Simulation summary

crystal & space group & functional & remark & result \\
\hline
Al1 F6 Li1 Na2 & Fm-3m, no. 225 & PBE0 & - & volume of the unit cell 429.6 Å³; number of atoms in the cell 40 \\
Au2 Ba4 O8 Sr1 & I4/mmm, no. 139 & SevenNet-l3i5+D3(BJ) (machine-learned potential) & - & volume of the unit cell (30 atoms) 516.2 Å³ \\
Cd1 Mg1 S1 Se4 Zn3 & Cm, no. 8 & DFT-r2SCAN & - & volume of the unit cell 477.7 Å³; number of formula units Z 2 \\
Ge2TiCl8 & C2/m & rVV10 & - & volume of the unit cell 578.8 Å³; number of formula units Z 2 \\
Bi1 S4 Sb1 Sn1 & R3m, no. 160 & rev-vdW-DF2 & - & volume of the unit cell (hexagonal axes) 530.0 Å³; number of formula units Z 3 \\
Li3 P2 Sb1 Sr3 & P-62m, no. 189 & DFT-PBEsol & - & volume of the unit cell 209.1 Å³; number of formula units Z 1 \\
Al3 Ta2 Zn3 & Pmmm, no. 47 & DFT-r2SCAN & - & volume of the unit cell 120.7 Å³; number of atoms in the cell 8 \\
B2 Ir9 La4 & P-3m1, no. 164 & r2SCAN+rVV10 & - & volume of the unit cell (30 atoms) 507.3 Å³ \\
Ca1 Cu1 & P6$_{3}$/mmc, no. 194 & r2SCAN+rVV10 & - & volume of the unit cell 209.5 Å³; number of formula units Z 4; volume per atom 26.19 Å³ \\
CsInBr2 & C2/c & MACE-MPA-0 (machine-learned potential) & doubtful: it relaxed to a cell whose proportions differ from the given one's by over 8% & volume of the unit cell 750.1 Å³; number of formula units Z 4; volume per atom 46.88 Å³ \\
Al3 Au5 & Cmmm, no. 65 & DFT-r2SCAN & - & volume of the unit cell (Z = 2) 262.7 Å³; volume per atom 16.42 Å³ \\
LiBiO2 & P4/nmm & DFT (LDA) & - & volume of the unit cell 106.8 Å³; number of atoms in the cell 8 \\
Ni4 O8 Pb1 Ti1 & F-43m, no. 216 & DFT-PBEsol & not the ground state & volume of the unit cell 606.7 Å³; number of atoms in the cell 56 \\
Co4 Hf1 Si4 Zr1 & C2/m, no. 12 & DFT-PBE & - & volume of the unit cell 268.9 Å³; number of formula units Z 2 \\
CdI2-type MgI2 & P-3m1 & SevenNet-0+D3(BJ) (machine-learned potential) & - & volume of the unit cell (3 atoms) 100.8 Å³ \\
cubic GeTe & Fm-3m & DFT (LDA) & - & volume of the unit cell 199.9 Å³; number of atoms in the cell 8 \\
Lu1 Mo1 N3 & Ama2, no. 40 & DFT-PBEsol & - & volume of the unit cell (Z = 4) 275.7 Å³ \\
LiTcNiSi & F-43m & DFT-r2SCAN & - & volume of the unit cell (16 atoms) 182.6 Å³; volume per atom 11.41 Å³ \\
Hf3 O2 S2 Sc1 & P3m1, no. 156 & DFT-r2SCAN & - & volume of the unit cell 113.2 Å³; number of atoms in the cell 8 \\
Pb1 Se1 Sn1 Te1 & R3m, no. 160 & PET-OMAD-S (machine-learned potential) & - & volume of the unit cell (hexagonal axes, 12 atoms) 356.7 Å³ \\
Ge1 O4 Sn1 & Cmmm, no. 65 & rigid-ion Morse (force field) & - & volume of the unit cell 127.6 Å³; number of formula units Z 2 \\
rock salt GeS & Fm-3m, no. 225 & DFT-r2SCAN & - & volume of the unit cell 156.4 Å³; number of atoms in the cell 8 \\
rock-salt BaS & Fm-3m & DFT-PBEsol & - & volume of the unit cell 253.8 Å³; number of formula units Z 4; volume per atom 31.72 Å³ \\
SiGe & P3m1 & PET-OMAD-S (machine-learned potential) & - & volume of the unit cell (8 atoms) 169.7 Å³ \\
Ca2 Cu1 Mg2 Se5 & Imm2, no. 44 & DFT-r2SCAN & - & volume of the unit cell 444.6 Å³; number of formula units Z 2; volume per atom 22.23 Å³ \\
alpha-WB & - & DFT-r2SCAN & - & volume of the unit cell 165.3 Å³; number of formula units Z 8 \\
Ge1 Mo1 Si1 & C2/c, no. 15 & PET-OMat-S (machine-learned potential) & - & volume of the unit cell 174.6 Å³; number of formula units Z 4 \\
C2 Ge1 La2 Si3 W4 & I4mm, no. 107 & MS1 & - & volume of the unit cell 392.4 Å³; number of formula units Z 2; volume per atom 16.35 Å³ \\
B1 Ga5 P6 & Pmm2, no. 25 & r2SCAN+D3(BJ)-ATM & - & volume of the unit cell (Z = 1) 221.6 Å³ \\
Co2 Fe1 Ti1 & P4/mmm, no. 123 & DFT-r2SCAN & - & volume of the unit cell 49.60 Å³; number of formula units Z 1; volume per atom 12.40 Å³ \\
Co1 O3 Sb1 & Pbcm, no. 57 & r2SCAN+U+rVV10 & - & volume of the unit cell 481.6 Å³; number of formula units Z 8; volume per atom 12.04 Å³ \\
Y2AsP & R-3m & DFT-r2SCAN & - & volume of the unit cell (hexagonal axes) 285.6 Å³; number of formula units Z 3 \\